Computed values

formula; symmetry; system; functional; remark; result
SrSi2O5; Cmce; Sr 3d core level, reference: strontium, in space group 225; r2SCAN meta-GGA; -; "VBM-referenced binding energy (BE) 131.91 eV; BE shift -2.29 eV; core-level shift excluding final-state screening -4.27 eV; screening correction to the initial-state core-level shift 1.99 eV"
LiPbNO; R3m; on the lattice of LiGeNO; r2SCANh; -; computed minimum direct band gap 0.973 eV
Ce8CoGa3; P63mc; -; r2SCAN meta-GGA; -; "magnetic moment on the cobalt atom -0.12 μ_B; magnetic moment on the gallium atom -0.06 μ_B"
Ti4FeCo3; P4/mmm; -; r2SCAN meta-GGA; -; "slope of ln(magnetic moment) vs. ln(volume) 2.62; hydrostatic bulk modulus 154 GPa"
Zr3GeO8; I-42m; -; r2SCAN meta-GGA; -; "valence band edge slope dE_v/dT at 300 K with fixed lattice parameters 0.38 meV/K; zero-point renormalization of the valence band maximum at fixed lattice parameters 266 meV; valence band edge shift at 300 K (fixed lattice) 325 meV"
W2Nb2Ge3Si5; P4mm; -; HSEsol; -; average DOS within approximately ±0.4 eV of the Fermi level 0.204 states/eV per atom
BiAsS3; Pnma; -; r2SCAN+rVV10; -; "Vzz at the Bi nucleus -2.84 ×10²¹ V/m²; asymmetry parameter of the electric field gradient at Bi 0.60; absolute value of the nuclear quadrupole coupling constant of bismuth 28.9 MHz; highest Bi NQR frequency 4.68 MHz; Vzz at the As nucleus -15.8 ×10²¹ V/m²; asymmetry parameter of the electric field gradient at As 0.03"
Fr4H2S; I-42d; -; r2SCAN+rVV10; -; computed band gap 2.75 eV
CsTmS2; R-3m; Cs vacancy, in the growth that favours it most; r2SCAN+rVV10 with HSE06 band edges; further charges may be stable; formation energy ΔEf with the Fermi level at the center of the bandgap -0.09 eV
Y2O2Te; I4/mmm; F on Te's site, in the growth that favours it most; r2SCAN with HSE06 band edges; -; "charge-state +1 formation energy (EF at the VB maximum) -1.26 eV; charge-state 0 formation energy (EF at the VB maximum) 0.35 eV"
TiP2 (titanium diphosphide); Pnma; -; r2SCAN + SOC; The undoped crystal's own electrons and holes change the coefficient by 10 μV/K or more up to 10²¹ per cm³ at 300 K, up to 10²¹ at 600 K and up to 10²¹ at 900 K, and the second set's often at heavier doping and lower temperature too. Those values, of which some even have their sign reversed, hang on the overlap, and on giving electrons and holes the same relaxation time. r2SCAN can close a real gap; "relaxation-time-normalized electrical conductivity of the undoped crystal parallel to the c axis at 300 K 57 ×10¹⁸ per Ω m s; relaxation-time-normalized electrical conductivity of the undoped crystal parallel to the c axis at 600 K 57 ×10¹⁸ per Ω m s; relaxation-time-normalized electrical conductivity of the undoped crystal parallel to the c axis at 900 K 59 ×10¹⁸ per Ω m s"
barytocalcite barium calcium carbonate; -; substitutional chlorine on the oxygen site (Cl_O), site 2e at 0.64 0.25 0.51; HSE06 hybrid DFT; further charges may be stable; "charge-state transition level (+/0) referenced to the VBM 3.51 eV; charge-state transition level (+/0) under the CBM 3.21 eV; charge-state transition level (0/−) referenced to the VBM 3.65 eV; charge-state transition level (0/−) under the CBM 3.07 eV"